r2SCAN gives SrPd4SnP2 in P4/mmm a width of hyperbolic range of 0.00 eV and a mean interband ε2 from 800 to 2500 nm of 25.
r2SCAN predicts that Ba₂Pd₃In₄Sn in P4̄m2, tetragonal has a width of hyperbolic range of 0.00 eV and a mean interband ε2 from 800 to 2500 nm of 39.
r2SCAN gives Sr₂Pt₂In in C2/c, monoclinic a width of hyperbolic range of 0.00 eV and a mean interband ε2 from 800 to 2500 nm of 34.
r2SCAN+rVV10 gives Sr₂ZnBi₅ in I4mm, tetragonal a width of hyperbolic range of 0.00 eV and a mean interband ε2 from 800 to 2500 nm of 51.
r2SCAN gives YCu2Ga in P63/mmc a width of hyperbolic range of 0.00 eV and a mean interband ε2 from 800 to 2500 nm of 24.
r2SCAN gives CaRhGa₃ in I4mm, tetragonal a width of hyperbolic range of 0.00 eV and a mean interband ε2 from 800 to 2500 nm of 41.
r2SCAN gives Nb₃W₂Mo₄ in P3̄m1, trigonal a width of hyperbolic range of 0.00 eV and a mean interband ε2 from 800 to 2500 nm of 43.
r2SCAN predicts that SrCu₂ZnGa in Imm2, orthorhombic has a width of hyperbolic range of 0.00 eV and a mean interband ε2 from 800 to 2500 nm of 40.
r2SCAN predicts that Ba2Ca3Zn2 in Cmmm has a width of hyperbolic range of 0.00 eV and a mean interband ε2 from 800 to 2500 nm of 30.
r2SCAN predicts that LaPd₂Ag₃ in P6/mmm, hexagonal has a width of hyperbolic range of 0.00 eV and a mean interband ε2 from 800 to 2500 nm of 47.
r2SCAN predicts that LaMg₂Ru in Cmcm, orthorhombic has a width of hyperbolic range of 0.00 eV and a mean interband ε2 from 800 to 2500 nm of 34.
r2SCAN predicts that Nb3Rh3Pt2 in Pmmm has a width of hyperbolic range of 0.00 eV and a mean interband ε2 from 800 to 2500 nm of 50.
r2SCAN predicts that BaNiIr₂ in R3̄m, rhombohedral has a width of hyperbolic range of 0.00 eV and a mean interband ε2 from 800 to 2500 nm of 35.
r2SCAN gives La₂CuAl₂ in C2/m, monoclinic a width of hyperbolic range of 0.00 eV and a mean interband ε2 from 800 to 2500 nm of 41.
r2SCAN gives ScZr₂Ag in Cm, monoclinic a width of hyperbolic range of 0.00 eV and a mean interband ε2 from 800 to 2500 nm of 46.
r2SCAN predicts that Ba2Ag15Sn2 in R-3m has a width of hyperbolic range of 0.00 eV and a mean interband ε2 from 800 to 2500 nm of 54.
r2SCAN predicts that La₂HfIn₉ in P4/mmm, tetragonal has a width of hyperbolic range of 0.00 eV and a mean interband ε2 from 800 to 2500 nm of 47.
r2SCAN gives Hf₄PdAl in I422, tetragonal a width of hyperbolic range of 0.00 eV and a mean interband ε2 from 800 to 2500 nm of 56.
r2SCAN gives Sc3Zr2Ag3 in Immm a width of hyperbolic range of 0.00 eV and a mean interband ε2 from 800 to 2500 nm of 37.
r2SCAN gives TaNi9Ge2 in P4/mmm a width of hyperbolic range of 0.00 eV and a mean interband ε2 from 800 to 2500 nm of 52.
r2SCAN+rVV10 predicts that NiIrSe₄ in P2/m, monoclinic has a width of hyperbolic range of 0.00 eV and a mean interband ε2 from 800 to 2500 nm of 32.
r2SCAN gives CaRu₂GaC in Cmcm, orthorhombic a width of hyperbolic range of 0.00 eV and a mean interband ε2 from 800 to 2500 nm of 40.
r2SCAN gives V₆IrAl in Amm2, orthorhombic a width of hyperbolic range of 0.00 eV and a mean interband ε2 from 800 to 2500 nm of 66.
r2SCAN gives Tb2BiO2 in I4/mmm a width of hyperbolic range of 1.95 eV and a mean interband ε2 from 800 to 2500 nm of 1.7.